Formula, Space group, Theory, Result
Ca2CrO4, "I4/mmm, #139", DFT (r2SCAN), conventional cell volume (Z = 2) 163.9 Å³
LuScV2O8, I-4m2, WC, conventional cell volume 292.1 Å³; number of formula units Z 2
C3H3BrN2S3, "P2_1/m, #11", rVV10, conventional cell volume (Z = 2) 383.5 Å³
LiAg2PuO4, "P2/m, #10", r²SCAN+U, conventional cell volume (8 atoms) 115.2 Å³
rutile SnO2, P42/mnm, DFT-PBE, conventional cell volume (Z = 2) 75.66 Å³; volume per atom 12.61 Å³
PbO (plumbous oxide), "Pmn2_1, #31", PBE+D3(BJ), conventional cell volume (4 atoms) 75.52 Å³
BaGeSb, "P-6m2, #187", HSE03, conventional cell volume (Z = 1) 99.88 Å³
La5Ni2Al, I4/mcm, DFT (r2SCAN), conventional cell volume 879.4 Å³; number of formula units Z 4
Mn6VSi11O30, "P1, #1", r²SCAN+U, conventional cell volume (Z = 1) 470.9 Å³
Cu2SnGeP4, I-4, DFT (r2SCAN), conventional cell volume 316.5 Å³; number of formula units Z 2
BeCuAgGeS4, "I-4, #82", MACE-MPA-0 (machine-learned potential), conventional cell volume (16 atoms) 301.3 Å³
RhTe2, Pa-3, DFT-PBEsol, conventional cell volume 265.8 Å³; number of formula units Z 4